DFT results

Ba4PtSb2 (I-42d), (001) face
functional: r2SCAN+rVV10
surface energy: 0.63 J/m²